Compound  Space group  System  Theory  Remark  Result
Ag15 In1 S16 Se8 Sn7 Tc1  P1, no. 1  -  r2SCANh  the magnetic order is undecided  maximum on-site magnetic moment 3.32 Bohr magnetons; net magnetization 0.05 T
Ac1 Na2 S4 Y1  P2/m, no. 10  at p = 4.5 GPa  PET-MAD-S 1.6 (machine-learned potential)  -  softest optical mode frequency at q = 0 (negative if unstable) 59.87 cm⁻¹
Al1 In3 N1 Sb3  Amm2, no. 38  [010], [001] shear strain component = +3%  r²SCAN  -  softest optical mode frequency at q = 0 (negative if unstable) 37.33 cm⁻¹
Ba1 In3 Rh1  Cmmm, no. 65  -  r²SCAN  -  ⟨q$_{Bader}$⟩(Ba) 1.19 e; ⟨q$_{Bader}$⟩(Rh) -0.95 e; ⟨q$_{Bader}$⟩(In) -0.08 e
Ge2 Pb1 Si1  C2/m, no. 12  +3% [010] uniaxial strain  optPBE-vdW  -  near-Fermi-level density of states (DOS, window half-width ≈ 0.2 eV) 0.075 states/eV per atom
As3 In1 O6  P2$_{1}$, no. 4  -  r²SCAN  -  average volume per atom 17.9 Å^3/atom
Mo2 Ti3  R$\bar{3}$m, no. 166  -  HSE  -  near-Fermi-level density of states (DOS, window half-width ≈ 0.2 eV) 0.680 states/eV per atom
Y2VPt9  P4/mmm  -  r²SCAN  -  maximum sphere-projected spin moment 1.35 Bohr magnetons
Sr4CdS5  I4/m  -  MS-PBEl  -  calculated smallest valence-to-conduction band gap at the same k-point 2.631 eV
Bi2 Pt1 Sc6  P$\bar{6}$2m, no. 189  -  r²SCAN  -  electric field gradient asymmetry η at the bismuth nucleus 0.00
F5 K1 Sb1  Cm, no. 8  -  r2SCAN shifted to the HSE06 gap  -  static index of refraction (electronic only) 1.46; optical dielectric constant 2.13; 589 nm refractive index 1.47; birefringence Δn at long wavelengths 0.031; birefringence at 589 nm 0.034; constringence 51
FeInIrO6  P-31c  -  r2SCAN+U  -  ⟨q$_{Bader}$⟩(Fe) 1.98 e; ⟨q$_{Bader}$⟩(In) 2.00 e; ⟨q$_{Bader}$⟩(Ir) 2.25 e; ⟨q$_{Bader}$⟩(O) -1.04 e
MnPt (110) (P4/mmm) grown on Zn$_{3}$Mo$_{2}$O$_{9}$ (001) (P2$_{1}$/m)  -  -  r2SCAN+rVV10  -  minimum distance across the interface d$_{min}$ 2.03 Å; interface dipole potential 0.252 eV
cesium octafluororhenate(VII)  P4/nmm, no. 129  -  r²SCAN  -  DOS effective mass m$_{d}$* of the conduction band 19 m_0; effective density of states in the conduction band at 300 K 2.1e+21 cm^-3; energy distance from the lowest conduction band to the next 0.00 eV; DOS effective mass m*$_{DOS}$ (holes) 38 m_0; N$_{V}$ (300 K) 5.8e+21 cm^-3; energy separation between the two highest valence bands 0.00 eV
Ge2 Pd4 Sr3  C2/m, no. 12  -  r²SCAN  -  electric field gradient (EFG) V$_{zz}$ at germanium nuclei 4.58 ×10²¹ V/m²; electric field gradient asymmetry η at the germanium nucleus 0.46; Ge NQCC (absolute value) 21.7 MHz; highest NQR transition frequency for Ge 3.56 MHz
Bi6 Se13 Sr4  P2$_{1}$/m, no. 11  -  r2SCAN shifted to the HSE06 gap+SOC  -  static index of refraction (electronic only) 4.10; optical dielectric constant 16.8; 589 nm refractive index 3.95; birefringence Δn at long wavelengths 1.150; birefringence at 589 nm 0.359; direct optical absorption onset E$_{onset}$ at 1 μm⁻¹ 0.52 eV